Computed values

| Formula | Symmetry | Method | Volume of the unit cell [Å³] | Number of formula units Z | Volume per atom [Å³] |
|---|---|---|---|---|---|
| Co2PtPd | Pmmm, orthorhombic | PBEsol | 51.17 | 1 | 12.79 |